With r2SCAN+rVV10, we obtain for CaSn2GeTe4 [P2/m] an electron effective mass of 0.14 m_e.
With r2SCAN, we obtain for perovskite NdO3Sc a shear modulus of 88.4 GPa, a Young's modulus of 227 GPa, a Poisson ratio of 0.28, a density of 6.07 g/cm³, a hydrostatic bulk modulus of 174 GPa and a universal anisotropy index of 0.06. In experiments on it, the density is 6.122 g/cm³ (perovskite, from unit-cell volume).
With HSE06, we obtain for AsInO6Si [P4_2nm] a calculated least direct gap of 3.20 eV, a calculated band gap with spin-orbit coupling of 3.20 eV, a density of 5.99 g/cm³ and an energy above competing phases of 255 meV/atom.
With PBEsol, we obtain for Rh2SnV [I4/mmm] a magnetic moment of 0.29 μB/atom.
With r2SCAN, we obtain for Hg6SSe2Te3 [Pmm2] a bulk modulus of 45 GPa.
Calculations on Ba6Cm2Mo3O18 [R-3] with r2SCAN+U yield a calculated least direct gap of 1.50 eV.
With r2SCAN shifted to the HSE06 gap, we obtain for Cu2S2SiTe2Zn [Fmm2] a calculated onset above band gap of 0.51 eV, an onset of direct absorption at 10 per μm of 2.66 eV, a direct absorption at 589 nm of 4.6 per μm and an efficiency of an ideal solar cell 0.5 μm thick by direct absorption of 19.5 %.
Calculations on Fm-3m NaF(100) on Pnnm CaCl2(010), fit 2 with r2SCAN+rVV10 yield a work of separation of 0.322 J/m², a shortest distance across of 2.27 Å and an interface dipole of -2.52 eV.
With HSE06, we obtain for CoMgMnNi [F-43m] a magnetic moment of 1.50 μB/atom.
Calculations on AsB2GeTa4 [P-6m2] with r2SCAN yield a field gradient Vzz (Ge) of -13.5 ×10²¹ V/m², a field gradient's asymmetry (Ge) of 0.00, a quadrupole coupling size (Ge) of 64.1 MHz, a highest NQR line (Ge) of 10.7 MHz, a field gradient Vzz (B) of 0.00 ×10²¹ V/m² and a field gradient Vzz (As) of -2.82 ×10²¹ V/m².
Calculations on YbTaH7 [P21/m] with r2SCAN yield a sunlight absorbed by an opaque piece of 80 %, a daylight through a 10 nm film of 74 %, a width of hyperbolic range of 0.00 eV and a mean interband ε2 from 800 to 2500 nm of 6.0.
Calculations on alpha-LaS2 with r2SCAN yield an electron Frohlich coupling of 1.12, an electron polaron binding of 35 meV, an electron polaron mass of 0.54 m_e, a hole Frohlich coupling of 1.49, a hole polaron binding of 48 meV and a hole polaron mass of 0.87 m_e.
With r2SCAN, we obtain for AtH2Na3 [I4/mmm] a hole mass (harmonic mean over directions) of 1.099 m_e.
Calculations on Nd2CuSn6 [Cmmm] with r2SCAN yield a shear modulus of 38 GPa and a Young's modulus of 95 GPa.
With r2SCAN shifted to the HSE06 gap, we obtain for Cs2F8PaRb [I-4m2] an onset of direct absorption at 1 per μm of 6.78 eV, a calculated onset above band gap of 0.03 eV, an onset of direct absorption at 10 per μm of 6.97 eV, a direct absorption at 589 nm of 0.00 per μm and an efficiency of an ideal solar cell 0.5 μm thick by direct absorption of 0.0 %.
With r2SCAN+rVV10, we obtain for Br9Hf2Rb [P2/c] (T/K = 300) a lattice thermal conductivity (a) of 0.28 W/(m K), a lattice thermal conductivity (b) of 0.23 W/(m K) and a lattice thermal conductivity (c) of 0.27 W/(m K).
With r2SCAN with HSE06 band edges, we obtain for barium incorporated on the rubidium sublattice in Mo4O16Rb4Th [C2/c] (8f site at (0.23, 0.25, 0.65), most favorable growth conditions for the defect) (remark: further charges may be stable) a formation energy with Fermi level at valence band top (charge +1) of -3.01 eV and a formation energy with Fermi level at valence band top (charge 0) of 0.81 eV.
Calculations on Bi2Ge3Rb4Sb2Sn [Cm] with PBEsol yield a mean distance from Sn to its 3 nearest neighbours of 2.933 Å and a mean distance from Ge to its 3 nearest neighbours of 2.785 Å.
Calculations on F8In2Sr [C2/m] with r2SCAN yield a mean Bader basin volume (Sr) of 16.0 Å³, a mean Bader basin volume (In) of 10.5 Å³ and a mean Bader basin volume (F) of 12.1 Å³.
With r2SCAN+rVV10, we obtain for Fm-3m AgBr(100) on Pm-3m BaSnO3(100), fit 2 a work of separation of 0.909 J/m², a shortest distance across of 2.63 Å and an interface dipole of 1.19 eV.
With PET-OMat-S (machine-learned potential), we obtain for In5Mn4Ni [P4/mmm] (remark: without LO-TO splitting) a highest zone-center phonon of 199 cm-1.
Calculations on CoSn2F6·6H2O [P-1] with r2SCAN+U+rVV10 yield a sizes of spin moments (with spin-orbit coupling, Co) of 2.63 μB and a net spin moment (with spin-orbit coupling) of 3.00 μB per formula unit.
Calculations on Mg2Mn2O9Ta2 [P-3c1] with r2SCAN+U yield an energy above hull of 0.0 meV/atom, a density of 6.52 g/cm³ and a formation energy with spin-orbit coupling of -2.903 eV/atom.
Calculations on Bi7O24Pt10 [P1] with a learned potential, on a structure that the potential relaxed and DFT didn't yield a formation energy by a learned potential, on a structure that it relaxed and DFT didn't of -0.792 eV per atom and an energy above rivals by a learned potential, on a structure that it relaxed and DFT didn't of 61 meV per atom.